Within hybrid DFT (HSE06), ordered Sn0.75Ge0.25O2 (space group Immm, #71) is found to have a computed minimum direct band gap of 2.977 eV and an optical transition energy (median) of 11.48 eV.